Computed values

crystal & space group & theory & remark & result \\
\hline
CsRbGe2F6 & Pm & PET-MAD-S 1.6 (machine-learned potential) & - & cell volume V 210.0 Å³; number of formula units Z 1 \\
orthorhombic KCuThS3 & Cmcm & r²SCAN & - & volume of the unit cell (24 atoms) 602.9 Å³; volume per atom 25.12 Å³ \\
ZnCdO2 & P-4m2 & GGA-PBE & - & cell volume 57.95 Å³; number of formula units Z 1; volume per atom 14.49 Å³ \\
HfV3P2 & I4mm & MACE-MPA-0 (machine-learned potential) & - & cell volume V (Z = 2) 165.2 Å³; volume per atom 13.77 Å³ \\
trigonal HfNbCrN3 & P3m1 & GGA-PBEsol & - & cell volume V (Z = 1) 60.62 Å³ \\
α-gallium(III) oxide & - & r²SCAN & - & unit cell volume (hexagonal axes) 289.2 Å³; number of formula units Z 6 \\
TaVO5 & P21/m & GGA-PBEsol & - & unit cell volume (Z = 2) 179.6 Å³ \\
L21 ScCu2In & - & SevenNet-0 (machine-learned potential) & - & unit cell volume 263.8 Å³; number of atoms in the cell 16 \\
rhombohedral Sn2Cd3S2Te3 & R-3m & r²SCAN & doubtful: the cell's symmetry or starting geometry may have kept it from a lower structure & unit cell volume (hexagonal axes) 794.3 Å³; number of atoms in the cell 30 \\
rhombohedral In7Ga(AsF6)8 & R-3 & r²SCAN & - & unit-cell volume (hexagonal axes, 192 atoms) 2882 Å³ \\
monoclinic Rb2Ba2O3 & C2/m & r²SCAN & - & volume of the conventional unit cell 361.9 Å³; number of atoms in the cell 14; volume per atom 25.85 Å³ \\
Cu2GaAlO4 & Pnnm & r²SCAN & - & cell volume V 166.3 Å³; number of atoms in the cell 16 \\
Li2BiIO6 & Fm-3m & LDA & - & unit cell volume (Z = 4) 575.1 Å³ \\
orthorhombic VIr2TaO8 & Cmm2 & r²SCAN & - & cell volume V (Z = 2) 259.6 Å³ \\
monoclinic MnSbSe2I & C2/m & r2SCAN+rVV10 & - & cell volume 540.2 Å³; number of atoms in the cell 20 \\
orthorhombic Mo4Ir2PtAg & Pmm2 & r²SCAN & - & conventional cell volume 121.1 Å³; number of formula units Z 1 \\
tetragonal CsAuSe2 & P4/mbm & r2SCAN+rVV10 & - & volume of the conventional unit cell (Z = 2) 252.6 Å³ \\
face-centered cubic iridium & - & GGA-PBEsol & - & cell volume V 56.20 Å³; number of atoms in the cell 4 \\
CuAl2AsS2 & I-4m2 & PET-OMAD-S (machine-learned potential) & - & cell volume (Z = 2) 234.5 Å³; volume per atom 19.54 Å³ \\
hexagonal Mo4AlGeC2 & P-6m2 & LDA & - & unit-cell volume (8 atoms) 103.0 Å³ \\
tetragonal Ca3AsFBr2 & P4/mmm & r²SCAN & - & volume of the conventional unit cell (Z = 1) 191.6 Å³ \\
tetragonal LiYO2 & P4/nmm & GGA-PBEsol & - & volume of the unit cell 97.49 Å³; number of atoms in the cell 8; volume per atom 12.19 Å³ \\
HfNbN2 & Pmm2 & PET-MAD-S 1.6 (machine-learned potential) & - & volume of the unit cell (Z = 1) 45.31 Å³ \\
Li2Th2Co15 & R-3m & r²SCAN & - & volume of the conventional unit cell (hexagonal axes, Z = 3) 751.3 Å³ \\